Calculations on Bi1 Ga1 H1 K1 [P3m1, trigonal] with r2SCAN (remark: doubtful: the gap is so narrow that the bands may be inverted) yield an average electron effective mass of 0.02 m0. Calculations on Rb5NaO2Se [P4/mmm] with HSE06 yield a calculated minimum direct band gap of 1.74 eV and a calculated band gap in the presence of spin-orbit coupling of 1.73 eV.